With r2SCAN with the coupling to phonons, we obtain for Zr2BS MAX phase a Sommerfeld coefficient γ (r2SCAN, SOC-corrected where applicable) of 5.04 mJ/(mol K²).
With r2SCAN+rVV10, we obtain for C13H11BrO2 (space group P21) a band-gap shift per unit pressure of -56.0 meV/GPa, a calculated volumetric deformation potential of the energy gap of 0.70 eV, a calculated derivative of the smallest direct gap with respect to ln V of 0.74 eV and a bulk modulus (K) of 12.5 GPa.
Calculations on Mg on Cu's site in Ag2CuAsO4 (space group P1) with hybrid DFT (HSE06) yield a donor level (+1/0) above Ev of 0.99 eV and a donor ionization energy (+1/0) of 0.11 eV.
Calculations on ScGe(111) (Cmcm) grown on RbLuO2(10-11) (R-3m) with r2SCAN+rVV10 (remark: this method failed a lab check: work of separation) yield a work of separation W_sep of 0.642 J/m2.
Calculations on the Mo-Al compound MoAl3 (space group C2/m) (at 600 K) with DFT (r2SCAN) yield a cubic-to-harmonic force ratio in percent at classical thermal displacements of 17, a Γ_4ph as a percentage of Γ_total for heat-carrying phonons of 6 and a coherence contribution to lattice thermal conductivity in percent of 10.
With hybrid DFT (HSE06), we obtain for LaPdPtGe2 (space group I-4m2) a DOS within ~0.2 eV of EF of 0.431 states/eV per atom, an isotropic shear modulus μ (Hill approximation) of 46.80 GPa, a Young's modulus (Voigt–Reuss–Hill average) of 124.3 GPa, an elastic tensor component C11 of 192.0 GPa, an elastic tensor component C12 of 64.11 GPa and an elastic tensor component C13 of 95.04 GPa.
With hybrid DFT (HSE06), we obtain for NaBa2Al2H11 (space group I4/mmm) a calculated smallest direct gap of 3.51 eV and a calculated electronic band gap Eg with SOC included of 3.51 eV.
Calculations on the (100) surface of barium boride BaB6 (space group Pm-3m) (outermost layer half a plane of Ba, subsurface B) with DFT (r2SCAN) yield an outward shift δz of outer Ba atoms with respect to mid-slab of -0.05 Å.
Calculations on the Sc-Rh-Ga compound ScRh2Ga3 (space group Cmcm) with DFT (r2SCAN) yield a reflectance at 450 nm of 45 %, a reflectance at 550 nm of 52 %, a reflectance at 633 nm of 56 % and a reflectance at 650 nm of 58 %.
With DFT (r2SCAN), we obtain for the strontium calcium silicide SrCa3Si4 (space group Pmm2) a density of states at the Fermi level of 0.35 per eV per atom.
With r2SCAN with HSE06 band edges, we obtain for interstitial O in Ag2Zr(SeO3)2F2 (space group Cmce) (remark: further charges may be stable) a transition level (0/−2) above Ev of 2.28 eV and a transition level (0/−2) below Ec of 1.47 eV.
With HSE06 + spin-orbit coupling, we obtain for p-type carriers in C6H6AgBF4N4 (space group Pc) a Seebeck coefficient α for a doping density of 1e+18/cm³ at 900 K of 723 μV K⁻¹, a Seebeck coefficient α for a doping density of 1e+19/cm³ at 900 K of 524 μV K⁻¹, a Seebeck coefficient α for a doping density of 1e+20/cm³ at 900 K of 327 μV K⁻¹ and a Seebeck coefficient α for a doping density of 1e+21/cm³ at 900 K of 137 μV K⁻¹.
Calculations on the Ba-Pd-Ga compound BaPd2Ga (space group Pmmn) with DFT (r2SCAN) yield a density ρ of 7.37 g/cm^3, a signed distance to the hull of all other phases (positive above) of -5 meV per atom, an E_coh per atom of 4.00 eV/atom and a DOS at the Fermi level of 0.33 per eV per atom.
With vdW-DF3-opt1, we obtain for Y2CSe (space group R-3m) a DOS within ~0.4 eV of EF of 0.127 states/eV per atom.
With r2SCAN+U, we obtain for FeTi3Sn2(PO4)6 (space group P1) a calculated smallest direct gap of 1.08 eV and a calculated electronic band gap Eg with SOC included of 1.08 eV.
Calculations on the potassium palladium oxide K2PdO2 (space group Immm) with DFT (r2SCAN) yield a most intense Raman peak of 520 1/cm, a percent area of the most intense Raman band of 35, a scattering efficiency of the most intense Raman band of 150 ×10⁻⁹ per cm per sr, a Raman scattering efficiency dS/dΩ summed over all modes of 430 ×10⁻⁹ per cm per sr and a mean ε∞ of 4.03.
Calculations on the (001) surface of VGe2O6 (space group C2/c) (5.2 Å film) with DFT-LDA yield a total magnetic moment per atom of 0.00 μB per atom.
With r2SCAN+rVV10 with dielectric-dependent hybrid r2SCAN band edges, we obtain for F-43m AlP(100) on F-43m GaP(100), fit 2 (remark: this method missed its lab check) a conduction band lineup (film measured from the substrate) of -0.47 eV.
Calculations on Ge3TeSe2 (space group P-3m1) with r2SCAN+rVV10 yield a density ρ of 5.52 g/cm^3, a signed distance to the hull of all other phases (positive above) of 20 meV per atom, an E_coh per atom of 3.51 eV/atom and a DOS at the Fermi level of 0.08 per eV per atom.
Calculations on the zinc gallium aluminum selenide Zn3GaAlSe6 (space group R3) (at 600 K) with DFT (r2SCAN) yield a cubic-to-harmonic force ratio in percent at classical thermal displacements of 27, a Γ_4ph as a percentage of Γ_total for heat-carrying phonons of 15 and a coherence contribution to lattice thermal conductivity in percent of 5.
With MS-PBEl, we obtain for the cesium rubidium silver telluride CsRbAg2Te2 (space group P-3m1) (on the lattice of CsKAg2Te2) a calculated energy band gap of 0.68 eV.
With r2SCAN+rVV10, we obtain for Th6Si2PTe3 (space group C2/m) an unscreened intraband plasma energy of 3.07 eV, a smallest eigenvalue of the unscreened plasma frequency tensor of 1.83 eV, an energy of the lowest-lying plasmon of 15.35 eV, a solar absorptance αs (opaque) of 54 %, a T_lum (film thickness 10 nm) of 51 % and a spectral extent of optical hyperbolicity of 0.53 eV.
With DFT (r2SCAN), we obtain for delafossite LuAgO2 an avg. Bader charge (Ag) of 0.49 e, an avg. Bader charge (Lu) of 2.19 e and an avg. Bader charge (O) of -1.34 e.
With r2SCAN+SOC, we obtain for the V-Ga compound VGa (space group Cmcm) (-0.75% biaxial strain in the (001) plane) a calculated energy band gap of 0.00 eV. Experimentally, unstrained VGa (phase not stated) has a band gap of 0 eV (a metal, no gap).